Simulation summary

cerium niobate (C2/c, #15) | r²SCAN | theoretical density: 6.04 g/cc | energy relative to the most stable decomposition products: -74 meV per atom | cohesive energy of the solid: 7.01 eV per atom
Zn2Eu2S3F2 (I-4m2, #119) | GGA-PBE | theoretical density: 5.45 g/cc | energy relative to the most stable decomposition products: 47 meV per atom | cohesive energy of the solid: 4.01 eV per atom | DOS at EF: 0.10 per eV per atom
SrGeP2 (I-42d, #122) | r²SCAN | theoretical density: 3.80 g/cc | energy relative to the most stable decomposition products: 63 meV per atom | cohesive energy of the solid: 3.79 eV per atom
GaWN3 (gallium tungsten nitride) (Cc, #9) | r²SCAN | theoretical density: 5.92 g/cc | energy relative to the most stable decomposition products: 223 meV per atom | cohesive energy of the solid: 5.36 eV per atom
RbAgHgTe2 (rubidium silver mercury telluride) (I-4m2, #119) | r²SCAN | theoretical density: 6.59 g/cc | energy relative to the most stable decomposition products: 27 meV per atom | cohesive energy of the solid: 2.26 eV per atom
Pd2ClF3 (P-1, #2) | r²SCAN | theoretical density: 4.82 g/cc | energy relative to the most stable decomposition products: 71 meV per atom | cohesive energy of the solid: 3.18 eV per atom
fluorite-type lead(II) fluoride | r²SCAN | theoretical density: 7.84 g/cc | energy relative to the most stable decomposition products: -196 meV per atom | cohesive energy of the solid: 4.08 eV per atom [experimental value: density = 7.76 g/cm³ (fluorite, 298 K, X-ray density); PbF2 (phase not stated): cohesive energy = 3.51 eV per atom (heats of formation)]
CuTa2O6 (Immm) | GGA-PBE | theoretical density: 7.92 g/cc | energy relative to the most stable decomposition products: 41 meV per atom | cohesive energy of the solid: 6.57 eV per atom
TiCrGe (P-62m) | r2SCAN+rVV10 | theoretical density: 6.41 g/cc | energy relative to the most stable decomposition products: 11 meV per atom | cohesive energy of the solid: 4.70 eV per atom | DOS at EF: 0.43 per eV per atom
iridium monoboride (P-6m2, #187) | GGA-PBE | theoretical density: 15.46 g/cc | energy relative to the most stable decomposition products: 25 meV per atom | cohesive energy of the solid: 6.98 eV per atom | DOS at EF: 0.44 per eV per atom
Zr4TiTe4 (zirconium titanium telluride) (I4/m, #87) | LDA | theoretical density: 7.34 g/cc | DOS at EF: 0.62 per eV per atom
TlYbS2 (R-3m) | r²SCAN | theoretical density: 7.24 g/cc | cohesive energy of the solid: 4.01 eV per atom
Hf-Co compound HfCo3 (P-4m2, #115) | r²SCAN | theoretical density: 11.24 g/cc | cohesive energy of the solid: 5.35 eV per atom | DOS at EF: 0.69 per eV per atom
SrAgP (P63/mmc) | GGA-PBE | theoretical density: 5.29 g/cc | energy relative to the most stable decomposition products: -63 meV per atom | cohesive energy of the solid: 3.32 eV per atom
Ir-W-Ga compound Ir2WGa (Pmmn, #59), NM calculation | r²SCAN | theoretical density: 18.15 g/cc | cohesive energy of the solid: 6.45 eV per atom | DOS at EF: 0.79 per eV per atom
NSF (P1, #1) | r2SCAN+D4 | theoretical density: 1.98 g/cc [experimental value: NSF (tetragonal, P-421c): density = 2.326 g/cm³ (293 K)]
ordered FeSe0.5S1.5 (R-3, #148) | r²SCAN | theoretical density: 5.71 g/cc | energy relative to the most stable decomposition products: 61 meV per atom | cohesive energy of the solid: 3.86 eV per atom
Co-Hf-In compound Co2HfIn (Fm-3m, #225) | r²SCAN | theoretical density: 11.19 g/cc | energy relative to the most stable decomposition products: -58 meV per atom | cohesive energy of the solid: 4.86 eV per atom | DOS at EF: 0.27 per eV per atom
Co-Hf-Al compound Co2HfAl (Fm-3m, #225) | r²SCAN | theoretical density: 9.80 g/cc | energy relative to the most stable decomposition products: -80 meV per atom | cohesive energy of the solid: 5.41 eV per atom | DOS at EF: 0.23 per eV per atom
NaLi2TaTe4 (sodium lithium tantalum telluride) (P-42m, #111) | r2SCAN+rVV10 | theoretical density: 3.79 g/cc | energy relative to the most stable decomposition products: 104 meV per atom | cohesive energy of the solid: 3.54 eV per atom
Tl3OI (Pm-3m, #221) | r2SCAN+rVV10 | theoretical density: 8.64 g/cc | cohesive energy of the solid: 2.74 eV per atom | DOS at EF: 0.228 per eV per atom
brownmillerite GaCoSr2O5 (Ima2, #46) | r²SCAN | theoretical density: 5.39 g/cc | energy relative to the most stable decomposition products: 29 meV per atom | cohesive energy of the solid: 5.15 eV per atom | DOS at EF: 0.19 per eV per atom
Bi2MgTe4 (R-3m) | r2SCAN+rVV10 | theoretical density: 6.94 g/cc | energy relative to the most stable decomposition products: 9 meV per atom | cohesive energy of the solid: 2.89 eV per atom
U2Rh3Si (uranium rhodium silicide) (R-3m, #166) | GGA-PBE | theoretical density: 13.32 g/cc | energy relative to the most stable decomposition products: -82 meV per atom | cohesive energy of the solid: 6.45 eV per atom | DOS at EF: 1.29 per eV per atom